Computed values

## K₂NaO₃Tl (space group No. 14)
r2SCAN shifted to the HSE06 gap results
refractive index at 589 nm in a direction 30° from the a axis: 1.90
n (E ∥ b, λ = 589 nm): 1.96
RI at 589 nm (36° from the c axis): 2.00